DFT results

ScCoSi2 (space group Cmcm, orthorhombic) by r2SCAN+rVV10 → magnetic moment 0.00 μB per formula unit
Mn4Pd3Pt (space group P4/mmm, tetragonal) by DFT (r2SCAN) (remark: not the ground state) → total spin moment per formula unit 18.25 μB
TiVO4 (space group Pmmm) by MS0 (remark: another spin order may be lower) → magnetic moment per formula unit 1.00 μB
Ir4Co (space group I4/m) by hybrid DFT (HSE06) (remark: other calculations of this phase find no net moment) → total spin moment 2.49 μB per formula unit
FeMoO3F2 (space group Cmcm, orthorhombic) by PBE+U → total magnetic moment 0.00 μB/formula unit
Sr2Cd2SbAsF2 (space group R3m) by r2SCAN+rVV10 → total spin moment 0.00 μB/formula unit
ErFe8Al4 (space group I4/mmm) by DFT (r2SCAN) (remark: 4f moments left out) → net magnetic moment per formula unit 18.89 μB
Mn2FeNiGe2 (space group Amm2) by DFT-PBEsol (remark: another spin order may be lower) → net moment 5.56 μB per formula unit
Ru4GeSi (space group P-6m2) by DFT (r2SCAN) (remark: another spin order may be lower) → magnetic moment per formula unit 2.63 μB
Fe4Pt5 (space group I4/mmm, tetragonal) by mBEEF → total magnetic moment per formula unit 14.27 μB
Na2Zn2O3 (space group P21/c) by DFT (r2SCAN) → net moment per formula unit 0.00 μB
Co5Ir (space group P-62m, hexagonal) by DFT (r2SCAN) → net moment 9.77 μB per formula unit
Sr3MgTa2O9 (space group P21/c, monoclinic) by DFT (r2SCAN) → total spin moment per formula unit 0.00 μB
Ca2LaFe2GaO8 (space group Pm, monoclinic) by hybrid DFT (HSE06) → net moment 0.00 μB per formula unit
HfMn2Cu3 (space group P4/mmm, tetragonal) by DFT-PBEsol → magnetic moment 0.00 μB/formula unit
Mg5Ag5Sb (space group P3m1, trigonal) by r2SCAN+rVV10 → magnetic moment 0.00 μB/formula unit
Ni4B3N3 (space group P3m1, trigonal) by DFT (r2SCAN) → magnetic moment per formula unit 2.9 μB
WC-type VC by DFT-PBEsol (remark: another spin order may be lower) → magnetic moment per formula unit 0.56 μB
Cs8Zr4Ti10TaSiAsO35 (space group P1, triclinic) by DFT (r2SCAN) → net moment 0.00 μB/formula unit
Sr2FeSbO6 (space group P21/c, monoclinic) by r2SCAN+U → total magnetic moment per formula unit 0.00 μB
Ta4CoW5 (space group P4/mmm, tetragonal) by DFT-PBEsol (remark: another spin order may be lower) → total magnetic moment per formula unit 1.48 μB
LiCrVF6 (space group P312, trigonal) by r2SCAN+U → net moment 0.00 μB/formula unit
Nb2Ge (space group Pnma, orthorhombic) by DFT (r2SCAN) → magnetic moment 0.00 μB/formula unit
CsSi3P3 (space group C2/m, monoclinic) by r2SCAN+rVV10 → magnetic moment 0.00 μB per formula unit